Simulation summary

CoNi2Cu [Pmmm]; DFT (r2SCAN); energy above the hull (EAH) 55 meV atom⁻¹; atomization energy per atom 4.44 eV/atom; D(E_F) 0.70 per eV per atom; γ_band 6.64 mJ/(mol K²); volumetric mass density 9.22 g/cm³
TbAl3 [R-3m]; DFT (r2SCAN); energy above the hull (EAH) 15 meV atom⁻¹; D(E_F) 0.27 per eV per atom; γ_band 2.52 mJ/(mol K²); volumetric mass density 5.17 g/cm³; vs measured: TbAl3 (hexagonal): density 5.124 g/cm³ (X-ray density)
Ba2Mg6PdGa [R-3m]; DFT (r2SCAN); energy above the hull (EAH) 44 meV atom⁻¹; atomization energy per atom 2.39 eV/atom; D(E_F) 0.44 per eV per atom; γ_band 10.3 mJ/(mol K²); volumetric mass density 3.51 g/cm³
Y2Fe2Ni15 [R-3m]; DFT (r2SCAN); energy above the hull (EAH) 40 meV atom⁻¹; atomization energy per atom 4.79 eV/atom; D(E_F) 0.91 per eV per atom; γ_band 40.9 mJ/(mol K²); volumetric mass density 8.25 g/cm³